K₃BAs₂ [C2/c, #15], barium-on-potassium substitution (Ba_K), at (0.2, 0.45, 0.98), Wyckoff 8f, defect E_form minimized over allowed chemical potentials by r2SCAN+rVV10 with HSE06 band edges (remark: further charges may be stable) -> formation energy with Fermi level at valence band top (charge +1) 0.51 eV
MgRhCu₂ [I4̄m2, #119] by PET-OMAD-S (machine-learned potential) -> energy of formation -0.1 eV per atom
rock salt zinc oxide, +1% uniaxial deformation along [001], cell otherwise fixed by r²SCAN -> lowest optical phonon at the zone centre (negative if imaginary) 206.5 cm⁻¹
CsCu₂Sc₃Te₆ [C2/m, #12], conduction-band electrons by r2SCAN + spin-orbit coupling (remark: The undoped crystal's own electrons and holes change the coefficient by 10 μV/K or more up to 10¹⁹ per cm³ at 300 K, up to 10²⁰ at 600 K and up to 10²⁰ at 900 K, and the second set's often at heavier doping and lower temperature too. Those values, of which some even have their sign reversed, hang on the gap, and on giving electrons and holes the same relaxation time. r2SCAN usually makes a gap too narrow. HSE06 gives these bands a gap of 0.47 eV) -> Seebeck coefficient at 300 K (doping 1e+18 per cm³) 6 μV/K, Seebeck coefficient at 300 K (doping 1e+19 per cm³) -248 μV/K, Seebeck coefficient at 300 K (doping 1e+20 per cm³) -170 μV/K, Seebeck coefficient at 300 K (doping 1e+21 per cm³) -45 μV/K
SC16 gallium arsenide, at a temperature of 600 K by r²SCAN -> lattice thermal conductivity 6.7 W/(m K), isotopically pure lattice thermal conductivity 6.7 W/(m K), lattice thermal conductivity in 100 nm grains 3.7 W/(m K), lattice thermal diffusivity 3.5 mm²/s, isochoric heat capacity 1.93 MJ/(m³ K), heat capacity weighted anharmonic linewidth percent of frequency 1.8
C₁₄H₂₀O₂S [P1, #1] by HSE -> calculated band gap 4.5 eV
ZnSbAs [P3m1, #156], lattice parameters set to HgSbAs values by rev-vdW-DF2 -> density of states within about 0.2 eV of the Fermi level 0.351 states/eV per atom, mean Fermi velocity 7.182 10⁵ m/s
Ti₂NbP₂ [P4/mbm, #127] by r²SCAN -> electrons per atom (filled shells, Ti 3d) 3.0, band centre from the Fermi level (filled shells, Ti 3d) -2.48 eV, electrons per atom (filled shells, Nb 4d) 4.5, band centre from the Fermi level (filled shells, Nb 4d) -2.56 eV, electrons per atom (filled shells, P 3p) 3.7, band centre from the Fermi level (filled shells, P 3p) -4.83 eV
cubic yttrium oxide [Ia3̄, #206], silicon-vacancy pair (Si_Y–V_Y) by HSE (remark: the host may rearrange around Si_Y–v_Y(+1)) -> net spin moment (charge +1) 1 μB
BeAl₂SiN₄ [I4̄2m, #121], beryllium vacancy (V_Be) by HSE -> transition level above valence band (-1/-2) 2.16 eV, transition level below conduction band (-1/-2) 2.53 eV
Zr₂NiAl₂ [C2/c, #15] by r²SCAN -> colour CIELAB (L*) 73, colour CIELAB (a*) 2, colour CIELAB (b*) -1, colour CIELAB (C*) 2
HfZrCo [Fddd, #70] by r²SCAN -> mean Bader basin volume (Hf) 18.5 Å³, mean Bader basin volume (Zr) 16.9 Å³, mean Bader basin volume (Co) 19.0 Å³